Simulation summary

[r2SCAN + SOC] cubic Tl5AsBr8 (F-43m): energy separation of the spin-split valence bands = 0.00 meV, CB spin splitting = 7 meV, spin-splitting strength α in the conduction band = 0.09 eV Å
[r2SCAN] orthorhombic Mg2Ag2Al (Immm): real part of the dielectric function at 633 nm = -4.4, ε″(633 nm) = 16
[r2SCAN] tetragonal CaTiPd2 (P4/mmm): λ at the reflectance dip = 410 nm, dip reflectance = 33 %
[optB86b-vdW] BaPt3Zn2 (Cmcm): density ρ = 11.83 g/cc, E_hull (compound itself excluded from the hull) = 157 meV per atom, total density of states (TDOS) at E_F = 0.41 per eV per atom